First-principles data

We ran DFT-r2SCAN on TaPd6Au (space group P4/mmm) and found that its permittivity at 633 nm (ε1) is 4.7 and its permittivity at 633 nm (ε2) is 46.
We ran DFT-r2SCAN on trigonal Sc3AgZn8 (space group P3m1) and found that its volume is 16.1 Å³/atom.
We ran DFT (LDA) on cubic LiTaF6 (space group Fm-3m) and found that its formation energy is -3.41 eV/atom.
When Nb2VSn (space group P42/mmc) is calculated with DFT-r2SCAN, the density is 8.27 g/cm³.
We ran DFT-r2SCAN on Zr2CS MAX phase and found that its resistivity times mean free path along worst axis is 46.6 ×10⁻¹⁶ Ω m².
When an In-site vacancy in orthorhombic InAl4Sb5 (space group Imm2) is calculated with r2SCAN+rVV10 with HSE06 band edges (remark: further charges may be stable), the transition level above valence band (-2/-3) is 0.96 eV and the transition level below conduction band (-2/-3) is 0.65 eV.
We ran DFT-HSE06 on BiMnO3 (space group C2/c) and found that its volume is 12.3 Å³/atom.
We ran DFT-HSE06 on glassy S48As39Ge13 (remark: a learned potential made the glass) and found that its calculated gap without tail states is 2.428 eV.
When a (010)-oriented triclinic Er6CoBr10 surface (space group P-1) (top layer Br, then Br and Er, from the bulk band edges) is calculated with r2SCAN+rVV10 (remark: 4f levels left out), the surface electron affinity is 3.79 eV.
When hexagonal Ni2SnTe (space group P-6m2) is calculated with DFT-r2SCAN, the unscreened plasma energy of free electrons is 4.78 eV, the least unscreened plasma energy over polarisations is 4.12 eV, the lowest plasmon is 17.35 eV, the sunlight absorbed by an opaque piece is 43 %, the daylight through a 10 nm film is 29 % and the width of hyperbolic range is 0.00 eV.
When a (100)-oriented cubic Sc4C3 surface (space group I-43d) is calculated with r2SCAN+rVV10, the work function is 2.67 eV.
We ran DFT-r2SCAN on YFe2B2 (space group P-1) and found that its states at the Fermi level per eV per atom of its element (Y 4d) is 0.49, its states at the Fermi level per eV per atom of its element (Fe 3d) is 0.69 and its states at the Fermi level per eV per atom of its element (B 2p) is 0.21.
When triclinic NaCuHgSnSSe3 (space group P1) is calculated with DFT-PBEsol, the lowest optical phonon at the zone centre (negative if imaginary) is 30.16 cm⁻¹.
We ran DFT-HSE06 on tetragonal Cs2GeClBr5 (space group I4mm) and found that its calculated smallest direct gap is 2.266 eV.
We ran r2SCAN shifted to the HSE06 gap on Ca2[B3O4(OH)4]Cl (space group P21/c) and found that its refractive index at 589 nm (at 28° from a) is 1.64, its refractive index at 589 nm (along b) is 1.64 and its refractive index at 589 nm (at 24° from c) is 1.67.
We ran DFT-HSE06 on Na3LaSc2Se6 (space group C2/m) and found that its calculated least direct gap is 2.90 eV, its calculated band gap with spin-orbit coupling is 2.31 eV and its calculated least direct gap with spin-orbit coupling is 2.86 eV.